First-principles data

## half-Heusler yttrium platinum bismuth
the RPA on a second structure type (on r2SCAN's orbitals) results
relative energy of the ZrBeSi-type form by the RPA: 291 meV per atom